First-principles data

According to r²SCAN, Zr₆AlN in R-3 has an absorption cross section per particle volume (C_abs/V) for a small sphere immersed in water, 400 to 700 nm of 14 μm²/μm³ and an absorption cross section per particle volume (C_abs/V) for a small sphere immersed in water, 700 to 1350 nm of 5.0 μm²/μm³.
According to r²SCAN, FeRuRh₂Ir₄ in P4/mmm has an average Bader charge of Fe of 0.79 e, an average Bader charge of Ru of 0.15 e, an average Bader charge of Rh of 0.10 e and an average Bader charge of Ir of -0.28 e.
At the PBEsol level, CaPd₃B in P4mm ([001]–[110] shear strain: +3%) shows a lowest optical-branch frequency at the BZ center (negative for an imaginary mode) of 114.3 cm^-1.
At the r²SCAN level, Ti₆N in P-31m shows a modulus of rigidity (G) of 78 GPa and an E of 197 GPa.